According to r²SCAN, against HSE06's band edges, Ag at the Pb position in orthorhombic perovskite PZO (space group Pbam) has a donor ionisation energy (E$_{C}$ − E$_{D}$) of 3.22 eV, an acceptor CTL w.r.t. VBM of 0.64 eV and a depth of the defect's deepest level from the nearer band edge of 0.64 eV. According to r²SCAN, against HSE06's band edges, P at the Se position in La$_{2}$MgO$_{2}$Se$_{2}$ (space group P$\bar{4}$m2) has a donor ionisation energy (E$_{C}$ − E$_{D}$) of 2.53 eV, an acceptor CTL w.r.t. VBM of 1.45 eV and a depth of the defect's deepest level from the nearer band edge of 1.45 eV. At the r²SCAN+rVV10, against HSE06's band edges level, N at an interstitial site in cubic indium(III) arsenide (space group F$\bar{4}$3m) shows a donor ionisation energy (E$_{C}$ − E$_{D}$) of 0.28 eV and a depth of the defect's deepest level from the nearer band edge of 0.14 eV.